Calculated properties

Task: estimate the PBEsol result for SnGeSi$_2$O$_8$ (Imm2, orthorhombic).
Answer: volume of the unit cell 223.4 Å³, number of formula units Z 2 and volume per atom 9.309 Å³

Task: estimate the PBE result for Mn$_8$Ni$_6$P$_7$ (P-6, hexagonal).
Answer: unit cell volume (Z = 1) 249.1 Å³ and volume per atom 11.86 Å³

Task: estimate the r2SCAN+rVV10 result for Tl2PaU2Se6 (C2/m).
Answer: unit-cell volume (22 atoms) 706.6 Å³ and volume per atom 32.12 Å³

Task: estimate the PBE result for Ga8N7As (F-43m).
Answer: unit cell volume (Z = 4) 836.9 Å³

Task: estimate the r2SCAN result for HfNbMo$_2$C$_4$ (Cmmm, orthorhombic).
Answer: unit-cell volume (16 atoms) 176.6 Å³

Task: estimate the r2SCAN+U result for NaMn2O4 (Pmma).
Answer: volume of the conventional unit cell (14 atoms) 164.4 Å³

Q: What does AM05 give for RhNiSb (P4/nmm, tetragonal)?
A: The volume of the conventional unit cell is 89.70 Å³ and the number of atoms in the cell is 6.

Task: estimate the LDA result for Li$_2$GeS$_3$ (Cc, monoclinic).
Answer: unit cell volume 459.4 Å³ and number of formula units Z 4